At the DFT (r2SCAN) level, monoclinic BiSn2SbS5 in Cm shows a cell volume V of 479.2 Å³ and a number of formula units Z of 2. At the PET-OMAD-S (machine-learned potential) level, tetragonal intermetallic MgPtGa3 in I4mm shows a cell volume V (Z = 2) of 175.3 Å³ and a volume per atom of 17.53 Å³.